According to r²SCAN+U, Sr4La2Fe2Ga2O13 [Cmmm] has a density of 5.86 g/cm³.

According to DFT-r2SCAN, tetragonal AlCo7Ni2 [P4/mmm] has a density of 8.32 g/cm³, an energy above competing phases of 46 meV/atom, a cohesive energy of 4.71 eV/atom and a states at Fermi level of 0.73 per eV per atom.

According to r²SCAN+rVV10, glassy Si0.6B0.32Al0.08O0.72N0.72 (remark: a learned potential made the glass) has a density of 2.504 g/cm³, a Young's modulus of 133.891 GPa, a mean coordination of the cations of 3.642, a mean bond length of 1.632 Å and a formation energy of -1.844 eV/atom.

According to DFT-r2SCAN, tetragonal As4NiPd3Sr2 [P-4m2] has a density of 7.28 g/cm³.

At the r²SCAN+rVV10 level, glassy Si0.72Ca0.17Y0.11O1.02N0.5 (remark: a learned potential made the glass) shows a density of 2.99 g/cm³.

According to r²SCAN+rVV10, amorphous Sb23Ge10Se67 (remark: a learned potential made the glass) has a density of 4.813 g/cm³, a Young's modulus of 18.0 GPa, a mean coordination of 2.55, a mean bond length of 2.535 Å and a formation energy of -0.156 eV/atom.

According to r²SCAN+rVV10, cubic GeLi2Ni [F-43m] has a density of 5.05 g/cm³, an energy above competing phases of 23 meV/atom, a cohesive energy of 3.40 eV/atom and a states at Fermi level of 0.41 per eV per atom.

According to DFT-r2SCAN, YGaMoO6 [P21/c] has a density of 5.57 g/cm³, an energy above competing phases of 68 meV/atom and a cohesive energy of 5.90 eV/atom.

According to DFT-r2SCAN, cubic AlHNi3 [Pm-3m] has a density of 7.41 g/cm³, an energy above competing phases of -30 meV/atom, a cohesive energy of 4.38 eV/atom and a states at Fermi level of 0.19 per eV per atom.

According to r²SCAN+rVV10, glassy TiO2-Nb2O5-GeO2 (molar ratio 53.1:23.5:23.5) (remark: a learned potential made the glass) has a density of 4.156 g/cm³, a Young's modulus of 82.612 GPa, a mean coordination of the cations of 5.280, a mean bond length of 1.916 Å and a formation energy of -2.811 eV/atom.

At the r²SCAN+rVV10 level, glassy Ge34Sb34Te32 (remark: a learned potential made the glass) shows a density of 5.77 g/cm³.

According to DFT-r2SCAN, KHf2PbS6 [C2/c] has a density of 5.193 g/cm³, a mean distance to the nearest neighbour of 2.580 Å, a lattice constant a of 14.48 Å, a lattice constant b of 11.12 Å, a lattice constant c of 6.773 Å and a β of the conventional cell of 111.1 °.

According to DFT-r2SCAN, melt-quenched amorphous Fe67Co17P11W5 (remark: a learned potential made the glass; some cells are partly ordered) has a density of 8.36 g/cm³.

At the r²SCAN+D4 level, monoclinic Ta2Te3 [C2/m] shows a density of 9.22 g/cm³, an energy above competing phases of -22 meV/atom and a states at Fermi level of 0.32 per eV per atom.

According to r²SCAN+rVV10, glassy Se45Ge26Te22Ag7 (remark: a learned potential made the glass) has a density of 5.03 g/cm³.

At the r²SCAN+rVV10 level, glassy Ta2O5-SiO2 (molar ratio 44.9:55.1) (remark: a learned potential made the glass) shows a density of 5.61 g/cm³.

According to DFT-r2SCAN, orthorhombic FeIr4Rh [Amm2] has a density of 18.44 g/cm³, a mean distance to the nearest neighbour of 2.689 Å, a lattice constant a of 4.379 Å, a lattice constant b of 8.125 Å, a lattice constant c of 4.695 Å and a mean distance from the Ir site to its 12 nearest neighbours of 2.700 Å.

At the HSE06+D3 level, triclinic C20H13Br2As [P-1] shows a density of 1.863 g/cm³, a mean distance to the nearest neighbour of 1.208 Å, a lattice constant a of 9.526 Å, a lattice constant b of 10.10 Å, a lattice constant c of 10.68 Å and a mean distance from the As site to its 3 nearest neighbours of 1.952 Å.

At the DFT-HSE06 level, monoclinic La4N2S3 [C2/c] shows a density of 5.312 g/cm³, a mean distance to the nearest neighbour of 2.549 Å, a lattice constant a of 12.95 Å, a lattice constant b of 10.08 Å, a lattice constant c of 6.513 Å and a β of the conventional cell of 90.61 °.

According to DFT-r2SCAN, orthorhombic Co24OsPt23 [Cmmm] has a density of 15.77 g/cm³, an energy above competing phases of 26 meV/atom, a cohesive energy of 5.36 eV/atom and a states at Fermi level of 0.64 per eV per atom.

According to r²SCAN+rVV10, monoclinic Cu2HfMnS4 [P21/m] has a density of 5.45 g/cm³, an energy above competing phases of 39 meV/atom and a cohesive energy of 4.84 eV/atom.

According to DFT-r2SCAN, LaMnSi3 [I4mm] has a density of 5.277 g/cm³, a mean distance to the nearest neighbour of 2.435 Å, a lattice constant a of 4.214 Å, a lattice constant c of 9.858 Å and a mean distance from the Mn site to its 5 nearest neighbours of 2.298 Å.

At the DFT-r2SCAN level, tetragonal AlLaMgN4Si [I-4] shows a density of 4.65 g/cm³, an energy above competing phases of 116 meV/atom and a cohesive energy of 5.50 eV/atom.

According to DFT-r2SCAN, monoclinic Al2PtTi [P21/m] has a density of 8.120 g/cm³, a mean distance to the nearest neighbour of 2.687 Å, a lattice constant a of 5.011 Å, a lattice constant b of 4.461 Å, a lattice constant c of 5.433 Å and a β of the conventional cell of 90.56 °.